Calculated properties

Calculations on Sn6Mg6La (space group Immm, No. 71) with r2SCAN yield a density of states at the Fermi energy including spin-orbit interaction of 0.34 per eV per atom.
With r2SCAN+rVV10, we obtain for C2H8AgClN2O4 (space group P21/c) an enthalpy of formation of -0.23 eV per atom.